r2SCAN predicts that tetragonal W2Rh9Ga (P4/mmm) (remark: metallic, and in good metals electrons carry most of the heat) has a ratio of bulk to shear moduli (K/G) of 1.86, a longitudinal sound velocity of 5.94 km/s, a speed of sound (transverse waves) of 3.32 km/s, an average acoustic velocity of 3.70 km/s, a Debye temperature θ_D of 457 K and a minimal lattice thermal conductivity (k_min) of 1.2 W/(m·K).
r2SCAN predicts that trigonal KNiIO6 (P312) has a ratio of bulk to shear moduli (K/G) of 1.87, a longitudinal sound velocity of 5.10 km/s, a speed of sound (transverse waves) of 2.85 km/s, an average acoustic velocity of 3.17 km/s, a Debye temperature θ_D of 388 K and a minimal lattice thermal conductivity (k_min) of 1.0 W/(m·K).
r2SCAN predicts that cubic Dy4RhIn (F-43m) (remark: metallic, and in good metals electrons carry most of the heat) has a ratio of bulk to shear moduli (K/G) of 1.98, a longitudinal sound velocity of 3.49 km/s, a speed of sound (transverse waves) of 1.92 km/s, an average acoustic velocity of 2.14 km/s, a Debye temperature θ_D of 214 K and a minimal lattice thermal conductivity (k_min) of 0.46 W/(m·K).
r2SCAN gives Ca6Zn5Ge (Cmmm) (remark: metallic, and in good metals electrons carry most of the heat) a ratio of bulk to shear moduli (K/G) of 1.43, a longitudinal sound velocity of 4.53 km/s, a speed of sound (transverse waves) of 2.73 km/s, an average acoustic velocity of 3.02 km/s, a Debye temperature θ_D of 310 K and a minimal lattice thermal conductivity (k_min) of 0.66 W/(m·K).
r2SCAN gives rhombohedral Ag6SiF12 (R-3) (remark: metallic, and in good metals electrons carry most of the heat) a ratio of bulk to shear moduli (K/G) of 9.34, a longitudinal sound velocity of 3.56 km/s, a speed of sound (transverse waves) of 1.09 km/s, an average acoustic velocity of 1.24 km/s, a Debye temperature θ_D of 152 K and a minimal lattice thermal conductivity (k_min) of 0.54 W/(m·K).
r2SCAN predicts that Ba3Ni4In4 (I-43m) (remark: metallic, and in good metals electrons carry most of the heat) has a ratio of bulk to shear moduli (K/G) of 2.19, a longitudinal sound velocity of 3.61 km/s, a speed of sound (transverse waves) of 1.92 km/s, an average acoustic velocity of 2.15 km/s, a Debye temperature θ_D of 221 K and a minimal lattice thermal conductivity (k_min) of 0.50 W/(m·K).
r2SCAN gives monoclinic Ca3Cu3(PO4)4 (P2_1/c) a ratio of bulk to shear moduli (K/G) of 1.74, a longitudinal sound velocity of 6.09 km/s, a speed of sound (transverse waves) of 3.48 km/s, an average acoustic velocity of 3.86 km/s, a Debye temperature θ_D of 499 K and a minimal lattice thermal conductivity (k_min) of 1.4 W/(m·K).
r²SCAN+rVV10 predicts that Ge4Te3Se (R3m) has a ratio of bulk to shear moduli (K/G) of 1.42, a longitudinal sound velocity of 3.51 km/s, a speed of sound (transverse waves) of 2.11 km/s, an average acoustic velocity of 2.34 km/s, a Debye temperature θ_D of 234 K and a minimal lattice thermal conductivity (k_min) of 0.49 W/(m·K).
r2SCAN gives triclinic Cu7ZnAl4 (P-1) (remark: metallic, and in good metals electrons carry most of the heat) a ratio of bulk to shear moduli (K/G) of 2.97, a longitudinal sound velocity of 5.43 km/s, a speed of sound (transverse waves) of 2.62 km/s, an average acoustic velocity of 2.94 km/s, a Debye temperature θ_D of 376 K and a minimal lattice thermal conductivity (k_min) of 1.1 W/(m·K).
r2SCAN predicts that V11Pt (Immm) (remark: metallic, and in good metals electrons carry most of the heat) has a ratio of bulk to shear moduli (K/G) of 3.49, a longitudinal sound velocity of 6.05 km/s, a speed of sound (transverse waves) of 2.75 km/s, an average acoustic velocity of 3.10 km/s, a Debye temperature θ_D of 390 K and a minimal lattice thermal conductivity (k_min) of 1.1 W/(m·K).
r2SCAN gives monoclinic CuZnGaSe3 (Cm) a ratio of bulk to shear moduli (K/G) of 2.19, a longitudinal sound velocity of 4.46 km/s, a speed of sound (transverse waves) of 2.38 km/s, an average acoustic velocity of 2.66 km/s, a Debye temperature θ_D of 282 K and a minimal lattice thermal conductivity (k_min) of 0.65 W/(m·K).
r2SCAN gives LiFe6Ge4 (R-3m) (remark: metallic, and in good metals electrons carry most of the heat) a ratio of bulk to shear moduli (K/G) of 1.84, a longitudinal sound velocity of 5.45 km/s, a speed of sound (transverse waves) of 3.06 km/s, an average acoustic velocity of 3.40 km/s, a Debye temperature θ_D of 429 K and a minimal lattice thermal conductivity (k_min) of 1.2 W/(m·K).
r2SCAN predicts that monoclinic Ca8Fe3N8 (C2/m) (remark: metallic, and in good metals electrons carry most of the heat) has a ratio of bulk to shear moduli (K/G) of 1.72, a longitudinal sound velocity of 6.67 km/s, a speed of sound (transverse waves) of 3.82 km/s, an average acoustic velocity of 4.24 km/s, a Debye temperature θ_D of 503 K and a minimal lattice thermal conductivity (k_min) of 1.3 W/(m·K).
r2SCAN gives tetragonal Sr2PdAu3Zn4 (P-4m2) (remark: metallic, and in good metals electrons carry most of the heat) a ratio of bulk to shear moduli (K/G) of 6.01, a longitudinal sound velocity of 3.21 km/s, a speed of sound (transverse waves) of 1.18 km/s, an average acoustic velocity of 1.34 km/s, a Debye temperature θ_D of 145 K and a minimal lattice thermal conductivity (k_min) of 0.41 W/(m·K).
r2SCAN gives orthorhombic CaNiSi3 (Cmmm) (remark: metallic, and in good metals electrons carry most of the heat) a ratio of bulk to shear moduli (K/G) of 1.38, a longitudinal sound velocity of 7.48 km/s, a speed of sound (transverse waves) of 4.54 km/s, an average acoustic velocity of 5.01 km/s, a Debye temperature θ_D of 584 K and a minimal lattice thermal conductivity (k_min) of 1.4 W/(m·K).
r2SCAN predicts that Ca4GdO(BO3)3 (Cm) has a ratio of bulk to shear moduli (K/G) of 2.45, a longitudinal sound velocity of 6.65 km/s, a speed of sound (transverse waves) of 3.42 km/s, an average acoustic velocity of 3.83 km/s, a Debye temperature θ_D of 491 K and a minimal lattice thermal conductivity (k_min) of 1.4 W/(m·K).
r2SCAN predicts that RhPt7Cu4 (P-3m1) (remark: metallic, and in good metals electrons carry most of the heat) has a ratio of bulk to shear moduli (K/G) of 2.86, a longitudinal sound velocity of 4.49 km/s, a speed of sound (transverse waves) of 2.19 km/s, an average acoustic velocity of 2.46 km/s, a Debye temperature θ_D of 304 K and a minimal lattice thermal conductivity (k_min) of 0.85 W/(m·K).
r2SCAN gives tetragonal Sc2Zr2Zn (I4/mmm) (remark: metallic, and in good metals electrons carry most of the heat) a ratio of bulk to shear moduli (K/G) of 2.17, a longitudinal sound velocity of 4.91 km/s, a speed of sound (transverse waves) of 2.62 km/s, an average acoustic velocity of 2.93 km/s, a Debye temperature θ_D of 313 K and a minimal lattice thermal conductivity (k_min) of 0.73 W/(m·K).
r2SCAN gives rhombohedral Sc4PtCu2Al (R-3m) (remark: metallic, and in good metals electrons carry most of the heat) a ratio of bulk to shear moduli (K/G) of 2.38, a longitudinal sound velocity of 5.08 km/s, a speed of sound (transverse waves) of 2.64 km/s, an average acoustic velocity of 2.95 km/s, a Debye temperature θ_D of 336 K and a minimal lattice thermal conductivity (k_min) of 0.84 W/(m·K).
r2SCAN gives monoclinic Ag2Hg7P8Br6 (C2/m) a ratio of bulk to shear moduli (K/G) of 3.11, a longitudinal sound velocity of 3.29 km/s, a speed of sound (transverse waves) of 1.56 km/s, an average acoustic velocity of 1.76 km/s, a Debye temperature θ_D of 179 K and a minimal lattice thermal conductivity (k_min) of 0.42 W/(m·K).
r2SCAN gives SnGe (P63mc) (remark: metallic, and in good metals electrons carry most of the heat) a ratio of bulk to shear moduli (K/G) of 1.50, a longitudinal sound velocity of 4.32 km/s, a speed of sound (transverse waves) of 2.56 km/s, an average acoustic velocity of 2.84 km/s, a Debye temperature θ_D of 276 K and a minimal lattice thermal conductivity (k_min) of 0.56 W/(m·K).
r2SCAN gives monoclinic Ca2InRuO6 (C2/m) a ratio of bulk to shear moduli (K/G) of 2.59, a longitudinal sound velocity of 6.87 km/s, a speed of sound (transverse waves) of 3.47 km/s, an average acoustic velocity of 3.89 km/s, a Debye temperature θ_D of 501 K and a minimal lattice thermal conductivity (k_min) of 1.4 W/(m·K).
r²SCAN+rVV10 predicts that monoclinic NiCoSe4 (P2/m) (remark: metallic, and in good metals electrons carry most of the heat) has a ratio of bulk to shear moduli (K/G) of 2.44, a longitudinal sound velocity of 3.86 km/s, a speed of sound (transverse waves) of 1.99 km/s, an average acoustic velocity of 2.22 km/s, a Debye temperature θ_D of 253 K and a minimal lattice thermal conductivity (k_min) of 0.64 W/(m·K).
r2SCAN predicts that orthorhombic Pd2Cu3Au (Cmmm) (remark: metallic, and in good metals electrons carry most of the heat) has a ratio of bulk to shear moduli (K/G) of 3.57, a longitudinal sound velocity of 4.36 km/s, a speed of sound (transverse waves) of 1.97 km/s, an average acoustic velocity of 2.22 km/s, a Debye temperature θ_D of 277 K and a minimal lattice thermal conductivity (k_min) of 0.81 W/(m·K).